Calculated properties

F-43m AlP(110) on F-43m BeTe(110)
functional: r2SCAN+rVV10 with HSE06 band edges
valence band step from BeTe to AlP: -0.958 eV
conduction band step from BeTe to AlP: -1.08 eV

GaBr2 in C2/m
functional: hybrid DFT (HSE06)
calculated energy band gap: 3.38 eV

Ho3PrS6 in #11, Ho_Pr
functional: hybrid DFT (HSE06)
remark: 4f levels left out
transition level (2+/0) above Ev: 0.16 eV
transition level (2+/0) below Ec: 1.63 eV

Ni7Ce2P4 in #31
functional: DFT (r2SCAN)
resistivity–mean free path product along the worst axis: 50.5 ×10⁻¹⁶ Ω m²

Cu2AgPS4 (001) surface in #121, terminated by half a plane of Cu, with 2 S beneath
functional: DFT (r2SCAN)
outward relaxation of surface Cu atoms relative to the slab center: -1.03 Å

MgSbF5 in #15
functional: r2SCAN+rVV10
net spin moment: 0.00 μB per atom

KLi2AsS4 in I-42m
functional: r2SCANh
average volume per atom: 22.3 Å³ per atom

InTeS in #14
functional: perturbation theory (r2SCAN)
electronic dielectric constant supplied to AMSET: 11.0

SnAuHf4N2 (11-20) surface in #187, 4.8 Å film
functional: DFT (r2SCAN)
mean nearest-neighbour distance: 2.328 Å
slab thickness d between the centres of the outermost atoms: 3.859 Å
minimum nearest-neighbour distance: 2.074 Å

V3CrAl2O12 in #12
functional: r2SCAN+U
average volume per atom: 10.8 Å³ per atom

amorphous 56.5SiO2·30.5MgO·13Y2O3
functional: r2SCAN+rVV10
remark: a learned potential made the glass; this method failed its lab check; its conductivities tend to be low
thermal conductivity at 300 K from Allen-Feldman theory: 0.872 W m⁻¹ K⁻¹
thermal diffusivity α at 300 K: 0.395 mm²/s

Fe3Sr8N8 in #12
functional: DFT (r2SCAN)
C11: 98.4 GPa
C12: 39.4 GPa
C13: 36.9 GPa
C22: 147 GPa
C23: 44.1 GPa
C33: 120 GPa

Hf4O (110) surface in #43, 14.9 Å film
functional: DFT (r2SCAN)
mean nearest-neighbour distance: 2.233 Å
slab thickness d between the centres of the outermost atoms: 14.10 Å
minimum nearest-neighbour distance: 2.157 Å

NiAs-type TiSe in P63/mmc
functional: DFT (r2SCAN)
CIE L*: 70
a* value: 2
b*: 9
chroma (C*ab): 9

CsSb4O6I in #191
functional: r2SCAN + SOC
valence-band spin splitting Δv: 0.00 meV
VB spin-splitting coefficient α: 0.00 eV Å
spin splitting of the conduction band: 0.00 meV
conduction-band spin-splitting coefficient α: 0.00 eV Å

Zn3Hg2Se2STe2 in #8
functional: Stillinger-Weber (force field)
shear modulus (VRH average): 24.75 GPa
Young's modulus (Voigt–Reuss–Hill average): 65.96 GPa
largest normal-mode wavenumber at the simulation cell's Brillouin-zone center: 415.8 1/cm
energy of mixing ΔE_mix (reference states: Hg2Zn3Se3Te2 and Hg2Zn3S3Te2, both in space group Cm): 0.648 meV/atom
Voigt-Reuss-Hill Poisson ratio ν_VRH: 0.332
longitudinal wave velocity of the polycrystalline aggregate: 3.871 km s⁻¹